DFT results

formula; space group; system; functional; E_strain [meV/atom]; uniaxial stress (+ tensile, − compressive) [GPa]
trigonal Mg₃Sb₂; P-3m1; uniaxial strain ∥ [11-20]: -1.5%, transverse dimensions constant; r2SCAN meta-GGA; 1.584; -1.298